Calculated properties

formula, space group, functional, result
triclinic Mg1 O12 V5, P1, r2SCAN+U, effective density of valence states at 300 K 3.8e+20 per cm³; distance to the next valence band of its spin 0.06 eV; distance to the valence top of the other spin 1.69 eV
CaCo2F6, P-31m, r2SCAN+U, effective density of valence states at 300 K 1.2e+21 per cm³; distance to the next valence band of its spin 0.00 eV; distance to the valence top of the other spin 0.72 eV
orthorhombic O7 Pu2 Rb1, Imma, r²SCAN, effective density of valence states at 300 K 1.5e+20 per cm³; distance to the next valence band of its spin 0.25 eV; distance to the valence top of the other spin 0.34 eV
C3H4FeO5, Pc, r2SCAN+U+rVV10, effective density of valence states at 300 K 2.5e+21 per cm³; distance to the next valence band of its spin 0.02 eV
La2NiMnO6, C2/m, r2SCAN+U, effective density of valence states at 300 K 3e+19 per cm³; distance to the next valence band of its spin 0.00 eV; distance to the valence top of the other spin 0.63 eV
U2CmO6, Cc, r2SCAN+U, effective density of valence states at 300 K 1.8e+20 per cm³; distance to the next valence band of its spin 0.03 eV; distance to the valence top of the other spin 2.60 eV
trigonal F6 In1 Mg1 Mo1, P-31c, r2SCAN+U, effective density of valence states at 300 K 9.3e+19 per cm³; distance to the next valence band of its spin 0.12 eV; distance to the valence top of the other spin 0.42 eV
AgNi3(HPO4)2(PO4), C2/c, r2SCAN+U, effective density of valence states at 300 K 5.9e+20 per cm³; distance to the next valence band of its spin 0.00 eV; distance to the valence top of the other spin 0.02 eV
triclinic Co1 O24 P6 Sn2 V3, P1, r2SCAN+U, effective density of valence states at 300 K 3.3e+20 per cm³; distance to the next valence band of its spin 0.11 eV; distance to the valence top of the other spin 0.29 eV
monoclinic Br3 Cl3 Mo1 Rb1, Cm, r2SCAN+U+rVV10, effective density of valence states at 300 K 3.5e+20 per cm³; distance to the next valence band of its spin 0.03 eV; distance to the valence top of the other spin 0.05 eV
triclinic As4 Ba3 Ni6 O24 V2, P1, r2SCAN+U, effective density of valence states at 300 K 6.4e+20 per cm³; distance to the next valence band of its spin 0.01 eV; distance to the valence top of the other spin 0.01 eV
orthorhombic Cl5 Cs3 Cu1, Ibam, r2SCAN+rVV10, effective density of valence states at 300 K 1.8e+20 per cm³; distance to the next valence band of its spin 0.00 eV; distance to the valence top of the other spin 0.15 eV
Li2PbPuCl8, P-1, r2SCAN+rVV10, effective density of valence states at 300 K 7.1e+19 per cm³; distance to the next valence band of its spin 0.31 eV; distance to the valence top of the other spin 0.23 eV
orthorhombic N4 Pu1 Sr3, Fmm2, r²SCAN, effective density of valence states at 300 K 3.5e+19 per cm³; distance to the next valence band of its spin 0.57 eV; distance to the valence top of the other spin 0.59 eV
orthorhombic Cd1 F8 Ir1 Li2, Cmmm, r²SCAN, effective density of valence states at 300 K 3.4e+20 per cm³; distance to the next valence band of its spin 0.43 eV; distance to the valence top of the other spin 0.30 eV
monoclinic Cl6 Co1 Hg1 K1, C2, r2SCAN+U+rVV10, effective density of valence states at 300 K 4.5e+20 per cm³; distance to the next valence band of its spin 0.03 eV
monoclinic C6 Cs2 K1 N6 Rh1, P21/c, HSE06 with spin–orbit coupling, effective density of valence states at 300 K 2.1e+21 per cm³
monoclinic Cl9 Cr2 In3 Na1, C2/m, r2SCAN+U+rVV10, effective density of valence states at 300 K 3.1e+19 per cm³; distance to the next valence band of its spin 1.11 eV; distance to the valence top of the other spin 1.24 eV
olivine-type CaCoGeO4, -, r2SCAN+U, effective density of valence states at 300 K 8.4e+19 per cm³; distance to the next valence band of its spin 0.00 eV; distance to the valence top of the other spin 0.21 eV
monoclinic F6 Na1 Pu1 Tl2, C2/m, r²SCAN, effective density of valence states at 300 K 5.2e+20 per cm³; distance to the next valence band of its spin 0.20 eV
Rb2Ni(SeO4)2·6H2O, P21/c, r2SCAN+U, effective density of valence states at 300 K 3.1e+20 per cm³; distance to the next valence band of its spin 0.00 eV; distance to the valence top of the other spin 0.33 eV
triclinic CuSO4·5H2O, P-1, r2SCAN+rVV10, effective density of valence states at 300 K 9.6e+20 per cm³; distance to the next valence band of its spin 0.24 eV; distance to the valence top of the other spin 0.54 eV
V5W3O20, P-1, r2SCAN+U, effective density of valence states at 300 K 1e+20 per cm³; distance to the next valence band of its spin 0.01 eV; distance to the valence top of the other spin 1.28 eV
Na3LaMn3O3(AsO4)3, P63/m, r2SCAN+U, effective density of valence states at 300 K 2.2e+20 per cm³; distance to the next valence band of its spin 0.00 eV; distance to the valence top of the other spin 1.43 eV